First-principles data

When monoclinic PtCo<sub>3</sub>Ge<sub>4</sub> [Pm] is calculated with PET-OMat-S (machine-learned potential), the cell volume V (Z = 1) is 113.6 Å³. We ran r²SCAN+D3(BJ)-ATM on Nb2O2I3Br [P1] and found that its cell volume V (8 atoms) is 211.2 Å³. When monoclinic VWGe<sub>4</sub> [C2/m] is calculated with PET-MAD-S 1.6 (machine-learned potential), the cell volume V is 176.4 Å³, the number of formula units Z is 2 and the volume per atom is 14.70 Å³. When TlIn2GaTe4 [I222] is calculated with r²SCAN+rVV10, the cell volume V (16 atoms) is 502.4 Å³ and the volume per atom is 31.40 Å³. We ran MACE-MPA-0 (machine-learned potential) on tetragonal Y<sub>2</sub>TeO<sub>6</sub> [I-42m] and found that its cell volume V (Z = 2) is 266.6 Å³ and its volume per atom is 14.81 Å³. We ran DFT-LDA on Sc5O2 [C2/m] and found that its cell volume V is 222.3 Å³ and its number of atoms in the cell is 14. We ran r²SCAN on monoclinic ZnGa<sub>2</sub>Po<sub>2</sub>Te<sub>2</sub> [C2] and found that its cell volume V (14 atoms) is 448.2 Å³ and its volume per atom is 32.02 Å³. When trigonal KBaYBr<sub>6</sub> [P-31c] is calculated with r²SCAN+rVV10, the cell volume V (18 atoms) is 689.8 Å³. When monoclinic AcSCl [P2<sub>1</sub>/c] is calculated with r²SCAN+rVV10, the cell volume V (Z = 4) is 376.4 Å³. When Hf2CrIr [P4/mmm] is calculated with GGA-PBEsol, the cell volume V (4 atoms) is 65.84 Å³. We ran SevenNet-0 (machine-learned potential) on hexagonal nickel selenide [P6<sub>3</sub>/mmc] and found that its cell volume V is 61.65 Å³ and its number of atoms in the cell is 4. When tetragonal Li<sub>3</sub>UN<sub>3</sub> [I4mm] is calculated with r²SCAN, the cell volume V is 169.7 Å³, the number of formula units Z is 2 and the volume per atom is 12.12 Å³. We ran GGA-PBEsol on Au8SiGeO8 [P-4] and found that its cell volume V is 274.7 Å³ and its number of atoms in the cell is 18. We ran r²SCAN on rhombohedral Hf<sub>3</sub>Ta<sub>7</sub>C<sub>6</sub> [R-3m] and found that its cell volume V (hexagonal axes, Z = 6) is 1313 Å³ and its volume per atom is 13.68 Å³. When ScCuGa2 [Pnma] is calculated with r²SCAN, the cell volume V is 254.6 Å³, the number of formula units Z is 4 and the volume per atom is 15.91 Å³. We ran GGA-PBE on hexagonal K<sub>5</sub>NaS<sub>3</sub> [P-62m] and found that its cell volume V is 304.0 Å³, its number of formula units Z is 1 and its volume per atom is 33.77 Å³.